Crystal; System; Theory; Remark; Bilayer E_bind per unit area [J/m^2]
cadmium dichloride; sheet, double layer, interlayer rotation 180°, Cl–Cl eclipsed across the interface; r2SCAN+D3(BJ); -; 0.111
Bi2Se3; sheet, two layers, parallel, Se over Se; PBE+D3(BJ); -; 0.221
MoSTe; sheet, bilayer, 180° twist, Te on top of S; PBE+D3(BJ); -; 0.384
SnSe2; sheet, two layers, parallel, Se over Se; PET-MAD-S 1.6+D3(BJ) (machine-learned potential); -; 0.171
bismuth sulphide; sheet, bilayer, parallel stacking, S above subsurface S; PET-OMAD-S+D3(BJ) (machine-learned potential); -; 0.544
gallium monosulfide; sheet, bilayer, one layer rotated by 180°, S at the hollow site; PET-OMAD-S+D3(BJ) (machine-learned potential); -; 0.434
platinum disulphide; sheet, 2L, parallel orientation, S eclipsing S; PBE+D3(BJ); -; 0.268
ordered AlTe0.5Se0.5; sheet, bilayer, one layer rotated by 180°, Se at the hollow site; PBE+D3(BJ); -; 0.275
Bi2Se2Te; sheet, two layers, turned 180°, Se over Te; vdW-DF-cx; -; 0.375
InGaSeTe; sheet, two layers, turned 180°, Se over In; PBE+D3(BJ); -; 0.298
ordered InSe0.5S0.5; sheet, bilayer, 180° twist, Se on top of In; PET-OMAD-S+D3(BJ) (machine-learned potential); -; 0.460
indium(II) selenide; sheet, bilayer, 180° twist, Se on top of In; PBE+D3(BJ); -; 0.288
plumbous iodide; sheet, 2L, parallel orientation, I eclipsing I; PBE+D3(BJ); -; 0.119
Bi2SSe2; sheet, 2L, parallel orientation, Se eclipsing Se; PET-OMat-S+D3(BJ) (machine-learned potential); -; 0.177
indium(II) telluride; sheet, bilayer, one layer rotated by 180°, Te at the hollow site; optB86b-vdW; doubtful: it includes the strain energy of another functional's geometry; 0.290
WSTe; sheet, parallel-stacked bilayer, S on top of Te; DFT-LDA; -; 0.169
Bi2Te2S; sheet, double layer, interlayer rotation 180°, Te–Te eclipsed across the interface; r2SCAN+D3(BJ); -; 0.183
indium(II) sulfide; sheet, 2L, parallel orientation, S eclipsing S; SevenNet-0+D3(BJ) (machine-learned potential); -; 0.157
boron monophosphide; sheet, double layer, interlayer rotation 180°, B–B eclipsed across the interface; r2SCAN+rVV10; -; 0.275
SnZnSe2 (tin zinc selenide); sheet, double layer, interlayer rotation 180°, Se–Se eclipsed across the interface; PBE+D3; -; 0.200
Bi2SeTe2; sheet, parallel-stacked bilayer, Te on top of Se; MACE-MPA-0+D3(BJ) (machine-learned potential); -; 0.447
lead monoselenide; sheet, double layer, interlayer rotation 180°, Pb–Pb eclipsed across the interface; rev-vdW-DF2; -; 0.295
Sb2Se2Te; sheet, two layers, turned 180°, Se over Sb; PBE+D3(BJ); -; 0.415
BiSbSTe2; sheet, double layer, interlayer rotation 180°, Te–Te eclipsed across the interface; PBE+D3(BJ); -; 0.241